At the r²SCAN+rVV10 level, P63/mmc NiSb(0001) on Pm-3m LaSn3(111) shows a smallest cross-interface atomic separation of 2.48 Å.

At the r²SCAN+rVV10 level, F-43m VFeSb(100) on Fm-3m NiO(100) shows a smallest cross-interface atomic separation of 1.86 Å.